Simulation summary

Compound	Symmetry	Functional	Electronic specific heat coefficient Cel/T [mJ/(mol K²)]
TiW3S4Se4	P3m1, trigonal	PBEsol+DMFT	2.16
L11 CuNi	R-3m	PBEsol+DMFT	9.030